r²SCAN+rVV10 predicts that triclinic YPSe2S2 (P-1, no. 2) has a single-crystal elastic constant C24 of -2.1 GPa, a single-crystal elastic constant C25 of 0.4 GPa, a single-crystal elastic constant C26 of -3.1 GPa, a single-crystal elastic constant C34 of 3.1 GPa, a single-crystal elastic constant C35 of 1.4 GPa and a single-crystal elastic constant C36 of 1.8 GPa.

r²SCAN predicts that tetragonal CaGeSe2 (P4/mmm, no. 123) has a formation energy per atom of -1.2 eV per atom.

HSE06 gives the (100) surface of KLi2SbSe4 (I-42m) (7.0 Å film) a surface ionization potential (IP) of 6.4 eV.

r²SCAN gives Sr2Mg6Sn3 (P-62m) an electronic density of states at the Fermi level N(E_F) of 0.28 per eV per atom.

r²SCAN gives tetragonal PtRuLaGe2 (P4/nmm, no. 129) a single-crystal elastic constant C11 of 230 GPa, a single-crystal elastic constant C12 of 98.2 GPa, a single-crystal elastic constant C13 of 107 GPa, a single-crystal elastic constant C33 of 188 GPa, a single-crystal elastic constant C44 of 49.5 GPa and a single-crystal elastic constant C66 of 55.4 GPa.

r²SCAN+D4 predicts that rhombohedral Sn2LiAs2 (R-3m, no. 166) has a formation energy per atom of -0.3 eV per atom.

r²SCAN shifted to the HSE06 gap gives CsAcGeO4 (P21/m) a long-wavelength index of refraction of 1.73, a high-frequency dielectric constant of 2.99, a real part of the complex refractive index at 589 nm of 1.75, a long-wavelength birefringence of 0.041, an optical anisotropy Δn (589 nm) of 0.043 and a V-number of 48.

r²SCAN predicts that LiPbBr3 (P21/m) has an average electronic part of the relative permittivity of 3.663 and a directionally averaged long-wavelength refractive index of 1.914.

r²SCAN gives rock-salt ZrC (Fm-3m) an absorption cross section per particle volume (C_abs/V) for a small sphere immersed in water, 400 to 700 nm of 16 μm²/μm³ and an absorption cross section per particle volume (C_abs/V) for a small sphere immersed in water, 700 to 1350 nm of 6.4 μm²/μm³.

r²SCAN gives tetragonal HgLi2SiO4 (I-42m, no. 121) an effective mass of electrons of 0.37 m_e.

r²SCAN+U gives monoclinic Co2P3O10 (P2_1/m, no. 11) a principal EFG component V_zz at the Co site of -10.6 ×10²¹ V/m², an electric field gradient asymmetry η at the cobalt nucleus of 0.41, an abs(C_Q) for Co of 107 MHz and a highest pure quadrupole resonance frequency of cobalt of 22.6 MHz.

r²SCAN with HSE06 band edges gives Al at the Be position (AlBe) in cubic BeZn3Se4 (P-43m, no. 215) (under the most favorable growth conditions for the defect) a formation energy with the Fermi level at midgap of -0.14 eV.

r²SCAN+rVV10 with HSE06 band edges gives Fd-3m YPt2 (100)/I-4 ZnGa2Te4 (100) (remark: this method failed a lab check: a barrier's change between two metals on one substrate) an n-SBH of 0.86 eV and a p-SBH of 0.68 eV.

r²SCAN predicts that the (0 0 1) surface of tetragonal Cu4SrSbP2 (P4/mmm, no. 123) (a half layer of Sr termination above P) has a surface energy γ of 0.8 J m⁻².

r²SCAN with spin-orbit coupling gives La7BiO12 (R-3) a VB-edge spin splitting Δ_v from r2SCAN of 0.000 meV, a r²SCAN linear spin-splitting constant α_VBM of 0.00 eV Å, a Rashba character of the spin texture around the valence band maximum in r²SCAN of 0.00 %, a CBM spin splitting (r2SCAN) of 0.000 meV and a coefficient of the k-linear term in the conduction-band-edge spin splitting calculated with r2SCAN of 0.00 eV Å.

r²SCAN predicts that PdPt12In3 (P4/mmm) has a compression modulus of 226 GPa.

r²SCAN predicts that orthorhombic BeMgS2 (Pna2_1, no. 33) has a shear modulus of elasticity of 35 GPa and a modulus of elasticity of 92 GPa.

HSE06 predicts that K6NaCaSc(CN2)6 (P2/m) has a theoretical bandgap energy of 4.5 eV.

r²SCAN predicts that rhombohedral WLa6O12 (R-3, no. 148) (T/K = 300) has a Λ_median of heat-carrying phonons of 31 nm, a median speed of heat-carrying phonons of 2.6 km s⁻¹ and a median τ of heat-carrying phonons of 12 ps.

r²SCAN predicts that orthorhombic Sc5Sb (Cmmm, no. 65) has an imaginary dielectric function ε_2 (interband only) at 3 eV of 10 and an imaginary dielectric function ε_2 (interband only) at 5 eV of 7.2.

PBEsol gives rhombohedral Be2Cd3Te5 (R3m, no. 160) a formation energy per atom of -0.3 eV per atom.

r²SCAN gives YCo4Si2 (P42/mnm) (remark: the magnetic order is undecided) a maximum local magnetic moment of 1.54 μ_B, a net magnetization of 0.69 T, a magnitude of the spin polarization at the Fermi level of 31 % and an E(lowest non-FM order) − E(FM) of 2 meV per magnetic atom.

r²SCAN gives tetragonal PdLiNaF6 (P4_2nm, no. 102) a cell volume per atom of 12 Å³/atom.

r²SCAN gives the (0001) surface of rhombohedral Sn4CuPd2 (R-3m, no. 166) (t_film = 9.0 Å) an electronic density of states near the Fermi level (within about 0.2 eV) of 0.589 states/eV per atom.

r²SCAN predicts that a substitutional N atom neighboring a substitutional B atom (NC–BC) in cubic C (Fd-3m, no. 227) has an acceptor level (0/−) above E_v of 4.09 eV.

r²SCAN predicts that tetragonal BiMgCa2N (P4/mmm, no. 123) (remark: may be too low, without LO-TO splitting) has a highest lattice vibrational frequency of 461 1/cm.

r²SCAN+U predicts that Ti6VO12 (P1) has a shear modulus of elasticity of 85 GPa and a modulus of elasticity of 224 GPa.

r²SCAN predicts that cubic Al3U (Pm-3m, no. 221) (remark: in its own antiferromagnetic order) has a total magnetic moment per atom of 0.0 μB/atom.

r²SCAN+rVV10 gives triclinic C36H34CoN2O6 (P-1, no. 2) a net magnetization of 0.047 T.

PBEsol predicts that orthorhombic ordered Sc0.6In0.4N (Immm, no. 71) (+1.5% equibiaxial strain in (100)) has a minimum optical phonon frequency ω_min at the Γ point (imaginary modes negative) of 105.8 1/cm.

HSE06 + SOC gives hole-type charge carriers in tetragonal CuLaOTe (P4/nmm, no. 129) a maximum power factor divided by relaxation time at 300 K of 4.2 ×10¹⁰ W/(m K² s), a maximum power factor divided by relaxation time at 600 K of 13 ×10¹⁰ W/(m K² s) and a maximum power factor divided by relaxation time at 900 K of 25 ×10¹⁰ W/(m K² s).

r²SCAN+rVV10 gives C7H6Cl2N2O (P21/c) an energy spacing of the two uppermost valence bands of 0.00 eV.